Q: What does r²SCAN+rVV10 give for Pb3S (I4/mmm)?
A: The mass density is 9.11 g cm⁻³, the energy relative to competing phases is 213 meV per atom, the cohesive energy E_c is 3.22 eV per atom and the DOS(E_F) is 0.55 per eV per atom.

Q: What does r²SCAN+rVV10 with HSE06 band edges give for ML MoSi₂N₄ contacted by W (111) (remark: this method failed a lab check: a barrier's change between two contacts, against spectra)?
A: The n-type barrier height is 0.041 eV and the p-type barrier height is 2.336 eV.